Laboratory data

Researchers measured Ag and found that its Sommerfeld coefficient is 0.6 mJ/(mol K²).

Researchers measured CeIrGe3 and found that its Sommerfeld coefficient is 80 mJ/(mol K²).

Researchers measured Ti0.75Nb0.25 and found that its Sommerfeld coefficient is 8.4 mJ/(mol K²).

When NbNi2Sn (Heusler) is measured, the Sommerfeld coefficient is 5.16 mJ/(mol K²).

When Nb0.75Zr0.25 (average of two published measurements) is measured, the Sommerfeld coefficient is 9.55 mJ/(mol K²).

Researchers measured La (hex) and found that its Sommerfeld coefficient is 10 mJ/(mol K²).

Researchers measured Ag and found that its Sommerfeld coefficient is 0.645 mJ/(mol K²).

Researchers measured In (face-centered tetragonal) and found that its Sommerfeld coefficient is 1.7 mJ/(mol K²).

Researchers measured Cr2AlC (P63/mmc, Cr2AlC type) and found that its Sommerfeld coefficient is 17.148 mJ/(mol K²).

Researchers measured Au (1 to 5 K) and found that its Sommerfeld coefficient is 0.74 mJ/(mol K²).

When USn3 is measured, the Sommerfeld coefficient is 171.2 mJ/(mol K²).

Researchers measured YMo6S7 (Chevrel) and found that its Sommerfeld coefficient is 34 mJ/(mol K²).

Researchers measured UPtGa (P-62m, ZrNiAl type, low-temperature C/T, lowest T or extrapolated to 0 K) and found that its Sommerfeld coefficient is 72 mJ/(mol K²).

When LaNi3Cu2 (polycrystal, Haucke compound) is measured, the Sommerfeld coefficient is 16.14 mJ/(mol K²).

Researchers measured Am (approximate) and found that its Sommerfeld coefficient is 3 mJ/(mol K²).

When Cr (bcc) is measured, the Sommerfeld coefficient is 1.4 mJ/(mol K²).

When Cr (bcc) is measured, the Sommerfeld coefficient is 1.46 mJ/(mol K²).

When BiLa (Fm-3m, NaCl type) is measured, the Sommerfeld coefficient is 0.95 mJ/(mol K²).

When CeSi1.83 (I41/amd, α-ThSi2 type, low-temperature value, spin-fluctuation fit) is measured, the Sommerfeld coefficient is 255 mJ/(mol K²).

When SmFe4Sb12 (polycrystal, filled skutterudite, Sm filling about 0.95) is measured, the Sommerfeld coefficient is 72.1 mJ/(mol K²).

When UFe2Si2 (I4/mmm, ThCr2Si2 type) is measured, the Sommerfeld coefficient is 17.5 mJ/(mol K²).

Researchers measured UGe2 (Cmmm, ZrGa2 type) and found that its Sommerfeld coefficient is 32.1 mJ/(mol K²).

When VN (Fm-3m, B1) is measured, the Sommerfeld coefficient is 8.6 mJ/(mol K²).

Researchers measured Cu and found that its Sommerfeld coefficient is 0.669 mJ/(mol K²).